Simulation summary

## orthorhombic GdAuO$_{3}$ in Pbcm
HSE06, on the structure from r2SCAN, of the electrons alone, at long wavelengths results
Δn (HSE06): 0.410
n (HSE06): 2.223